Sr3La2As4 in Cmc21 / r²SCAN / conventional cell volume (36 atoms) 1184 Å³
hexagonal lanthanum monohydride in P63/mmc, #194 / LDA / unit-cell volume (Z = 2) 66.80 Å³
monoclinic Cl7 V2 W1 in C2/m, #12 / r2SCAN+U+rVV10 / volume of the conventional unit cell 901.2 Å³ / number of formula units Z 4
monoclinic C3 I7 Y6 in Cm, #8 / r2SCAN+rVV10 / cell volume 903.7 Å³ / number of formula units Z 2
cubic vanadium carbide / SCAN / unit cell volume (8 atoms) 71.47 Å³
Pb3AsPO8 in R3m / rev-vdW-DF2 / conventional cell volume (hexagonal axes) 551.8 Å³ / number of atoms in the cell 39
vacancy-ordered double perovskite rubidium hexachlorostannate in Fm-3m, #225 / SevenNet-l3i5+D3(BJ) (machine-learned potential) / unit cell volume 1042 Å³ / number of atoms in the cell 36
rhombohedral Mg15 O48 Ru1 Ti16 in R3, #146 / r²SCAN / unit-cell volume (hexagonal axes, Z = 3) 2446 Å³